First-principles data

crystal	symmetry	theory	result
Ca4Ni5Te3O18	C2/c	r2SCAN+U	Te–O nearest-neighbor distance 1.90 Å; Ni–O nearest-neighbor distance 1.93 Å; Ca–O nearest-neighbor distance 2.20 Å
La4PtO7	C2/m	r2SCAN	Pt–O nearest-neighbor distance 2.03 Å; La–O nearest-neighbor distance 2.30 Å
NaCuSc2Cl8	P-1	r2SCAN+rVV10	Cu–Cl nearest-neighbor distance 2.21 Å; Sc–Cl nearest-neighbor distance 2.39 Å; Na–Cl nearest-neighbor distance 2.63 Å
Ba2Sr8Ni	P-1	r2SCAN	Sr–Ni nearest-neighbor distance 2.94 Å; closest Sr–Sr contact distance 4.14 Å; Ba–Sr nearest-neighbor distance 4.35 Å
Y12Fe6Zn	Im-3	r2SCAN	closest Fe–Fe contact distance 2.19 Å; Y–Fe nearest-neighbor distance 2.78 Å; Y–Zn nearest-neighbor distance 3.44 Å
SrMg2Au	Cmcm	r2SCAN	Mg–Au nearest-neighbor distance 2.83 Å; Sr–Au nearest-neighbor distance 3.21 Å
Rb2HgZn2Br6	P-1	r2SCAN+rVV10	Zn–Br nearest-neighbor distance 2.35 Å; Rb–Br nearest-neighbor distance 3.45 Å; Hg–Br nearest-neighbor distance 3.64 Å
Y2Zn6Al	C2/m	r2SCAN	closest Zn–Zn contact distance 2.51 Å; Zn–Al nearest-neighbor distance 2.54 Å; Y–Zn nearest-neighbor distance 2.99 Å
Pr2Zn6Ge3	P-62m	r2SCAN	closest Zn–Zn contact distance 2.48 Å; Zn–Ge nearest-neighbor distance 2.51 Å; Pr–Ge nearest-neighbor distance 3.15 Å
LaCeS2F2	P4mm	r2SCAN	Ce–F nearest-neighbor distance 2.57 Å; La–F nearest-neighbor distance 2.57 Å; Ce–S nearest-neighbor distance 2.91 Å; La–S nearest-neighbor distance 2.95 Å
Ca2Pd6SiB	R-3m	r2SCAN	Pd–B nearest-neighbor distance 2.08 Å; Pd–Si nearest-neighbor distance 2.44 Å; Ca–Pd nearest-neighbor distance 3.02 Å
C28H20Fe2N4O20Sr	P-1	r2SCAN+rVV10	O–H nearest-neighbor distance 0.97 Å; C–H nearest-neighbor distance 1.08 Å; C–O nearest-neighbor distance 1.23 Å; C–N nearest-neighbor distance 1.33 Å; closest C–C contact distance 1.38 Å; Fe–O nearest-neighbor distance 1.95 Å